DFT results

Compound, Symmetry, Functional, Remark, Magnetic moment [μB per formula unit]
stannite Cu2CdSnSe4, I-42m, DFT-r2SCAN, -, 0.00
Ca-Mg-Pt-Ga compound CaMg₃Pt₂Ga₂, P3m1, DFT-r2SCAN, -, 0.00
silver palladium iodide Ag₂PdI₄, Cmce, r2SCAN+rVV10, -, 0.00
Mg2(SeO3)(TeO3), Pmn21, DFT-r2SCAN, -, 0.00
KSrBiTeO6, P-1, DFT-r2SCAN, -, 0.00
lithium uranium nitride LiUN₂, I4₁/amd, PBEsol+SOC, doubtful; other calculations of this phase find no net moment, 0.58
lithium copper magnesium telluride Li₃Cu₃MgTe₄, R3m, r2SCAN+rVV10, -, 0.00
Mn-Co-Al compound MnCo₃Al₂, P4/mmm, DFT-r2SCAN, the magnetic order is undecided, 0.00
Sc-Al compound Sc₅Al₄, P6₃/mcm, DFT-r2SCAN, -, 0.65
Co7NiSi16, Fm-3m, DFT-r2SCAN, -, 0.00
potassium rhodium antimonide KRh₄Sb₁₂, Im3̄, DFT-r2SCAN, -, 0.00
AgInMnTe2, I-4m2, GAM, -, 0.00
ErHf3Ru4, Im-3m, DFT-r2SCAN, 4f moments left out, 0.00
Ta-Ir-Co-Zn compound TaIrCoZn, F4̄3m, rMS-RPBEl, other calculations of this phase find no net moment, 1.01
NaVBr3, R32, r2SCAN+rVV10, -, 0.00
TbSCl, P4/nmm, DFT-PBEsol, another spin order may be lower, 6.0
strontium vanadium oxide SrV₂O₆, Pbcn, DFT-HSE06, -, 0.00
BiMnPtO5, Pbam, DFT-r2SCAN, -, 0.00
thallium nickel rhodium sulfide TlNi₂RhS₄, Fmm2, DFT-PBEsol, the magnetic order is undecided, 0.00
Ca2Hg11Pb5, P3m1, DFT-r2SCAN, -, 0.00
TiV2NbO8, Cmmm, DFT-PBEsol, another spin order may be lower, 3.00
LuVO₃ perovskite, -, r2SCAN+U, -, 2.0
Pt-In compound PtIn, P6/mmm, DFT-PBE, -, 0.00
MgAl₂SiN₄, I4̄2m, r2SCAN+rVV10, -, 0.00